DFT results

compound  symmetry  method  result
As$_3$In$_2$K$_3$  Cmce  r²SCAN+rVV10  cell volume V 1973 Å³; number of atoms in the cell 64
CaRhZn2  R3m  r²SCAN+SOC  cell volume V (hexagonal axes, 12 atoms) 243.2 Å³